Computed values

r²SCAN+rVV10 gives C15H13ClN2O3 [P-1] an energy above hull of 282 meV/atom, a cohesive energy of 5.04 eV/atom and a density of 1.55 g/cm³.

r2SCAN meta-GGA gives Cr4V3W2 [#164] a states at the Fermi level of 0.49 per eV per atom.

r²SCAN+U gives the (001) face of orthorhombic lanthanum chromium oxide (terminated by 2 O, with O beneath) a surface energy of 1.6 J/m2.

r2SCAN meta-GGA gives K2Mo4O13 [#2] an energy of formation of -2.2 eV/atom.

r²SCAN+rVV10 predicts that K2AgNbS4 [Fddd] has a distance to the next valence band of 0.41 eV.

r²SCAN+D4 gives the (100) face of ordered GaP0.6As0.4 [#44] (3.9 Å thin film) a surface ionization energy of 5.7 eV.

r²SCAN+rVV10 gives RbS2Tl [#140] a field gradient Vzz (Rb) of 4.10 ×10²¹ V/m², a field gradient's asymmetry (Rb) of 0.00, a quadrupole coupling size (Rb) of 13.2 MHz, a highest NQR line (Rb) of 6.62 MHz, a field gradient Vzz (Tl) of -13.0 ×10²¹ V/m² and a field gradient's asymmetry (Tl) of 0.00.

r2SCAN meta-GGA predicts that the (01-1) face of Fe4GaMn [#2] has a surface energy of 1.9 J/m2.

r2SCAN meta-GGA predicts that Ba2LaO6Pd [#225] has a highest NQR line (O) of 1.65 MHz.

HSE06 hybrid DFT gives CoNd2O14S2Te2 [#2] (remark: 4f moments left out) a sizes of the largest moments within atomic spheres (Co) of 2.63 μB.

HSE06 hybrid DFT gives PdV [#129] a density of states within about 0.2 eV of the Fermi level of 0.714 states/eV per atom.

r2SCAN meta-GGA gives Ag2GeSe4Zn [#82] a rms displacement along one axis at 0 K (Ag) of 0.056 Å, a rms displacement along one axis at 0 K (Zn) of 0.052 Å, a rms displacement along one axis at 0 K (Ge) of 0.042 Å and a rms displacement along one axis at 0 K (Se) of 0.046 Å.